DFT results

- Au1 Ge1 O6 Te1 (space group C2/c): r2SCAN shifted to the HSE06 gap theoretical onset above band gap 0.18 eV, onset of direct absorption at 10 per μm 2.31 eV, direct absorption at 589 nm 0.00 per μm, efficiency of an ideal solar cell 0.5 μm thick by direct absorption 15.3 %
- La4 O27 Ti2 W7 (space group P321), wavelength: 633, thickness: 10: r2SCAN, for the best-conducting or the mean polarisation energy of the lowest plasmon for the best-conducting or the mean polarisation 2.23 eV
- As2 C2 Nb3 Ta1 (space group P3m1): DFT-r2SCAN (remark: without LO-TO splitting) highest zone-center phonon 608 cm-1
- Au1 Li1 S1(111) surface (space group Fddd), top layer half a layer of Au, then Li: DFT-r2SCAN surface energy 0.66 J/m2
- Co1 La4 Sn8 (space group Pmm2): DFT-r2SCAN formation energy -0.65 eV/atom
- Co1 O6 Rh1 Sr2 (space group C2/m): DFT-HSE06 sizes of the largest moments within atomic spheres (Co) 3.01 μB, sizes of the largest moments within atomic spheres (Rh) 1.06 μB, sizes of the largest moments within atomic spheres (O) 0.25 μB
- Sr2CaMgCu4Sb4 (space group C2/m), -1% biaxial strain in the (001) plane: PET-OMAD-S (machine-learned potential) energy relative to the unstrained cell 1.444 meV/atom, mean in-plane stress, positive in tension -1.028 GPa
- Ti5 W1 (space group P-1): DFT-HSE06 lowest optical phonon at the zone centre (negative if imaginary) 115.0 cm⁻¹
- ilmenite AgSbO3 (space group R-3): DFT-r2SCAN field gradient Vzz (O) -9.00 ×10²¹ V/m², field gradient's asymmetry (O) 0.75, quadrupole coupling size (O) 5.57 MHz, highest NQR line (O) 1.54 MHz
- Cd2SnSiP4 (space group I-4), Sb on Sn's site: r2SCAN with HSE06 band edges zero phonon line (hole capture at charge 0) 1.42 eV, relaxation energy (hole capture at charge 0) 0.23 eV, mean phonon energy (hole capture at charge 0) 35 meV, lower bound on the Huang Rhys factor (hole capture at charge 0) 6.5, classical barrier to nonradiative capture (hole capture at charge 0) 1.54 eV, emission peak if radiative (hole capture at charge 0) 1.19 eV
- Ga4 Rh2 Sc1 (space group R-3m): DFT-PBEsol bulk modulus 135 GPa
- AuInSnS3 (space group Cmcm), holes: HSE06 with spin–orbit coupling Seebeck coefficient at 900 K (doping 1e+18 per cm³) 604 μV/K, Seebeck coefficient at 900 K (doping 1e+19 per cm³) 410 μV/K, Seebeck coefficient at 900 K (doping 1e+20 per cm³) 219 μV/K, Seebeck coefficient at 900 K (doping 1e+21 per cm³) 85 μV/K
- Cl5 Gd1 Na2 (space group Pnma): DFT-r2SCAN nearest neighbours (Gd–Cl) 2.70 Å, nearest neighbours (Na–Cl) 2.94 Å
- Ca2Nb2O7 (space group Fd-3m), O vacancy, site 8a at 0.12 0.12 0.12: DFT-HSE06 (remark: further charges may be stable; The perfect crystal gains by a distortion that a defect or a carrier set off in another calculation, so it is probably unstable at 0 K, and these numbers are for the undistorted form) transition level above valence band (+2/0) 2.38 eV, transition level below conduction band (+2/0) 0.55 eV
- B3 magnesium selenide, (001) biaxial strain, ε = +0.8%: DFT-HSE06 theoretical smallest direct gap 3.588 eV [experiment: unstrained MgSe (zinc blende, F-43m): band gap = 4.05 eV (300 K)]
- Ag2 Au1 S4 Si1 (space group I-42m): DFT-r2SCAN mean Bader charge (Ag) 0.48 e, mean Bader charge (Au) 0.31 e, mean Bader charge (Si) 2.67 e, mean Bader charge (S) -0.98 e
- Rh1 Si2 Y3 (space group Pnma): DFT-r2SCAN plasma frequency 1.88 eV, rms Fermi velocity 2.55 ×10⁵ m/s, resistivity times mean free path 37.6 ×10⁻¹⁶ Ω m², lowest plasma frequency 1.05 eV, highest plasma frequency 2.88 eV, resistivity times mean free path along best axis 16.8 ×10⁻¹⁶ Ω m²
- Cd2 K2 O7 Si2 (space group P-31m): DFT-HSE06 theoretical least direct gap 4.78 eV, theoretical band gap with spin-orbit coupling 4.39 eV
- Ca1 In1 K2 Sb2 (space group Ibam): r2SCAN+rVV10 states at the Fermi level per eV per atom of its element (Ca 3d) 0.13, states at the Fermi level per eV per atom of its element (In 5s) 0.37, states at the Fermi level per eV per atom of its element (In 5p) 0.067, states at the Fermi level per eV per atom of its element (Sb 5s) 0.020, states at the Fermi level per eV per atom of its element (Sb 5p) 0.25
- CaMgSnF6 (space group P312): DFT-r2SCAN hole mass (in the ab plane) 2.1 m_e, hole mass (along c) 1.7 m_e
- Ag1 Cl6 Cs1 Os1 (space group C2): r2SCAN+rVV10 formation energy -1.04 eV/atom
- SnGe4C7 (space group P3m1): DFT (LDA) volume 11.0 Å³/atom
- SrGaSbO (space group P63mc), electrons: HSE06 with spin–orbit coupling highest power factor over relaxation time (300 K) 22 ×10¹⁰ W/(m K² s), highest power factor over relaxation time (600 K) 62 ×10¹⁰ W/(m K² s), highest power factor over relaxation time (900 K) 100 ×10¹⁰ W/(m K² s)
- F3 In1 Mn1 (space group Ama2): r2SCAN+U quadrupole coupling size (In) 232 MHz, highest NQR line (In) 37.8 MHz
- Al2 Pd9 Sn1 (space group P-3m1): DFT-r2SCAN (remark: doubtful: the cell and its end members may not have kept one structure) energy of mixing from Pd3Sn and Pd3Al in the Pm-3m structure 12.27 meV/atom
- Mg2 O1 Sc6 (space group Fm-3m): DFT-HSE06 lowest optical phonon at the zone centre (negative if imaginary) 57.10 cm⁻¹
- Ag2 Mg1 S4 Si1 (space group I-4), S vacancy, at the defect's most favorable μ limit: r2SCAN with HSE06 band edges formation energy with Fermi level at valence band top (charge +2) 0.63 eV, formation energy with Fermi level at valence band top (charge +1) 1.90 eV, formation energy with Fermi level at valence band top (charge 0) 2.20 eV, formation energy with Fermi level at valence band top (charge -1) 4.76 eV
- Ca1 Mg14 Ni1 O16 (space group P4/mmm): DFT-r2SCAN mean field temperature 231 K, Curie Weiss temperature -217 K, magnon bandwidth 64 meV, fastest magnon speed 41 km/s
- Bi2 Fr1 S4 (space group P-1): r2SCAN+rVV10 formation energy -0.67 eV/atom
- ReRh2Pt2 (space group I4/mmm): DFT-r2SCAN states at the Fermi level 0.96 per eV per atom
- C16H6O10Ti2 (space group I4_122), T = 300 K: r2SCAN+rVV10 lattice thermal conductivity (a) 0.67 W/(m K), lattice thermal conductivity (b) 0.67 W/(m K)
- C2H3K2O5P (space group P2_1/c): r2SCAN+rVV10 gap slope with pressure -2.0 meV/GPa, theoretical gap slope with log volume 0.05 eV, theoretical least direct gap slope with log volume -0.06 eV, hydrostatic bulk modulus 26.4 GPa